| formula | space group | theory | result |
|---|---|---|---|
| Ni2SnSe3 | P-3m1 | hybrid DFT (HSE06) | unit-cell volume (Z = 2) 229.9 Å³; volume per atom 19.16 Å³ |
| TiSiO4 | I41md | DFT (PBE) | unit-cell volume 224.4 Å³; number of atoms in the cell 24 |
| PdPtB | P2/m | hybrid DFT (HSE06) | unit-cell volume 76.62 Å³; number of formula units Z 2 |
| AgPdCa | Imma | r2SCAN+rVV10+SOC | unit-cell volume 237.7 Å³; number of formula units Z 4; volume per atom 19.81 Å³ |
| Co2B3 | P63/mmc | DFT (PBEsol) | unit-cell volume (Z = 2) 78.96 Å³; volume per atom 7.896 Å³ |
| Cu2CaSi | P63/mmc | DFT (r2SCAN) | unit-cell volume 141.5 Å³; number of atoms in the cell 8; volume per atom 17.69 Å³ |
| WV3Ta2 | R-3m | DFT (r2SCAN) | unit-cell volume (hexagonal axes, Z = 3) 278.8 Å³ |
| Ni5PtFe2 | P4/mmm | DFT (PBEsol) | unit-cell volume 90.31 Å³; number of atoms in the cell 8 |
| NbTaLi2S6 | R3 | SevenNet-0 (machine-learned potential) | unit-cell volume (hexagonal axes) 599.5 Å³; number of formula units Z 3 |
| La2MgSiO6 | R-3 | DFT (r2SCAN) | unit-cell volume (hexagonal axes) 331.5 Å³; number of formula units Z 3 |
| Mg2CdHgZnTe5 | Cm | DFT (PBEsol) | unit-cell volume 651.3 Å³; number of atoms in the cell 20 |
| Al4AgCs3O8 | P-1 | DFT (r2SCAN) | unit-cell volume 599.7 Å³; number of formula units Z 2 |
| ordered Mg0.25Cd0.75Se0.25S0.25Te0.5 | Pm | DFT (r2SCAN) | unit-cell volume (8 atoms) 243.3 Å³; volume per atom 30.42 Å³ |
| Li5NI2 | Immm | DFT (PBEsol) | unit-cell volume (Z = 2) 315.4 Å³; volume per atom 19.71 Å³ |
| WBa3Rb5Sb3O16 | P1 | DFT (r2SCAN) | unit-cell volume 553.0 Å³; number of formula units Z 1 |
| Bi2CdSr2 | Cmc21 | DFT (r2SCAN) | unit-cell volume (20 atoms) 715.0 Å³; volume per atom 35.75 Å³ |
| BiSc2As | R-3m | DFT (r2SCAN) | unit-cell volume (hexagonal axes) 283.2 Å³; number of formula units Z 3 |
| Sc15YGe32 | Cm | DFT (r2SCAN) | unit-cell volume (Z = 2) 1785 Å³; volume per atom 18.59 Å³ |
| ThCaN2 | R-3m | DFT (r2SCAN) | unit-cell volume (hexagonal axes) 202.0 Å³; number of formula units Z 3 |
| wurtzite HgS | P63mc | DFT (PBE) | unit-cell volume 108.2 Å³; number of formula units Z 2 |
| Cs2AgF4 | Cmce | DFT (r2SCAN) | unit-cell volume 597.2 Å³; number of atoms in the cell 28 |
| BeCN2 | Cmme | DFT (r2SCAN) | unit-cell volume (16 atoms) 186.1 Å³; volume per atom 11.63 Å³ |
| InBr | Cmcm | r2SCAN+rVV10 | unit-cell volume 248.9 Å³; number of atoms in the cell 8 |
| In3Nb5 | Cmmm | DFT (PBEsol) | unit-cell volume 297.7 Å³; number of atoms in the cell 16 |